crystal; space group; method; remark; total spin moment per formula unit [μB]
CePdBi; F-43m; r2SCAN+rVV10; the magnetic order is undecided; 0.00
WNiRh6; C2/m; DFT-r2SCAN; -; 0.7
trigonal Ca2MgO3; P-3m1; DFT-r2SCAN; -; 0.00
cubic TiRhCoGa; F-43m; WC; not the ground state; 0.87
TaOF3; P-1; r2SCAN+rVV10; -; 0.00
tetragonal La6PdAg; I4/mmm; DFT-r2SCAN; -; 0.00
CsCl-type YCd; -; DFT-PBE; -; 0.00
rhombohedral Yb2AsS; R-3m; DFT-r2SCAN; -; 1.0
monoclinic Ag3Cr3Se2STe3; Cm; DFT-PBEsol; another spin order may be lower; 9.00
tetragonal Li2Co2O3; P4_32_12; DFT-r2SCAN; -; 0.00
Ca2ScOsO6; P21/c; DFT-r2SCAN; -; 0.00
tetragonal Lu2GeWO8; I-4; DFT-HSE06; -; 0.00
NaMnSe2; I-4m2; DFT-HSE06; another spin order may be lower; 4.0
monoclinic MoTe5O18; Pc; r2SCAN+rVV10; -; 0.00
monoclinic Bi5Al2O12; C2/m; DFT-r2SCAN; the magnetic order is undecided; 0.99
orthorhombic Fe5Cd; Cmmm; HISS; "doubtful: the run may have ended in a false, metastable or unconverged electronic or spin state; another spin order may be lower"; 15.43
orthorhombic HoTiFe8Co3; Imm2; DFT-r2SCAN; 4f moments left out; 23.5
trigonal LiMnOS; P3m1; DFT-HSE06; "doubtful: the run may have ended in a false, metastable or unconverged electronic or spin state; another spin order may be lower"; 2.0
monoclinic Mn3Ag2GaO8; P2/c; PBE+U; another spin order may be lower; 10.00
rock-salt EuSe; -; DFT-PBEsol; -; 6.95
cubic YMnCo4; F-43m; DFT-r2SCAN; -; 10.1
trigonal Sr2Ca; P-3m1; r2SCAN+rVV10; -; 0.37
trigonal Tm2Rh3In; P-3m1; DFT-r2SCAN; 4f moments left out; 0.00
tetragonal Mg2SeS; P4/mmm; r2SCAN+rVV10; -; 0.00